DFT results

tetragonal AgScTe₂ (P-42₁m, no. 113) / r²SCAN+rVV10 / shear modulus 24.6 GPa / modulus of elasticity 64.1 GPa / Poisson coefficient 0.30 / theoretical density 6.42 g/cm^3 / bulk modulus of elasticity 54.5 GPa / elastic anisotropy index Aᵁ 0.89
LiNbO3-type ZnGeO₃, zinc vacancy (V_Zn) / HSE06 / E(+/2+) - E_VBM 0.34 eV / E_CBM - E(+/2+) 3.33 eV
cubic Cs₄RbCa₃Br₁₂ (Im-3m, no. 229) / r²SCAN+rVV10 / principal EFG component Vzz at the Cs site 0.04 ×10²¹ V/m² / quadrupole asymmetry parameter for cesium 0.00 / magnitude of the Cs quadrupole coupling constant 0.0037 MHz / highest ν_NQR(Cs) 0.0008 MHz / principal EFG component Vzz at the Rb site 0.00 ×10²¹ V/m² / principal EFG component Vzz at the Ca site -3.27 ×10²¹ V/m²
tetragonal CrCo₂Zn (P4/mmm, no. 123) / r²SCAN / intensity reflection coefficient at 450 nm 60 % / intensity reflection coefficient at 550 nm 60 % / intensity reflection coefficient at 633 nm 60 % / intensity reflection coefficient at 650 nm 59 %
hexagonal Fe₂(SeO₃)₃ (P6₃/m, no. 176) / r²SCAN+U / hole effective mass mh* in the (001) plane 8.4 m₀ / c-axis hole effective mass 3.2 m₀
CuInZrSe2S (Cmcm) / HSE06 + spin-orbit coupling / electrical conductivity per relaxation time σ/τ of the undoped material at 600 K 0.0027 ×10¹⁸ per Ω m s / electrical conductivity per relaxation time σ/τ of the undoped material at 900 K 0.073 ×10¹⁸ per Ω m s
Ta3NbC4 (P-6m2), species: O2 / r²SCAN / energy released on O₂ uptake 7.55 eV per molecule / gravimetric O₂ uptake in the first step 11.7 %
CuZnP4O12 (C2/c) / r²SCAN / second-order elastic constant C44 41.9 GPa / second-order elastic constant C55 38.1 GPa / second-order elastic constant C66 38.9 GPa / second-order elastic constant C15 0.9 GPa / second-order elastic constant C25 -4.8 GPa / second-order elastic constant C35 -7.7 GPa
YAgPuS4 (Imma) / r²SCAN+rVV10 / average volume per atom 25 Å^3/atom
cubic La₃Pd₆Zn₂ (Im-3m, no. 229) / r²SCAN / average volume per atom 20 Å^3/atom
(0001)-oriented hexagonal BaPdPt₂ surface (P6₃/mmc, no. 194) / r²SCAN / WF 2.2 eV
Cs3Mg2Cl7 (I4/mmm), at 300 K / r²SCAN+rVV10 / third-order force as a percentage of the second-order force for classical thermal displacements 24 / 4ph percentage of the scattering rate of heat-carrying modes 11 / percent of lattice heat conduction due to interband phonon tunneling 17
CuCl(110) deposited on CuGaS₂(110) / r²SCAN+rVV10 / work of separation (WoS) 0.802 J m⁻² / minimum distance across the interface d_min 2.17 Å / interfacial dipole -0.143 eV
Rh2PdZn9 (P4/mmm) / r²SCAN / ωp 5.77 eV / square root of the mean-square Fermi velocity 7.09 ×10⁵ m/s / ρλ 11.0 ×10⁻¹⁶ Ω m² / smallest intraband plasma frequency 5.06 eV / largest principal value of ωp 6.09 eV / resistivity scaling figure of merit ρλ for the best axis 9.92 ×10⁻¹⁶ Ω m²
SnNb2F11 (Ibam) / HSE06 / calculated Eg (one spin channel) 4.20 eV
TmRh2Si2 (I4/mmm) / r²SCAN / average volume per atom 16 Å^3/atom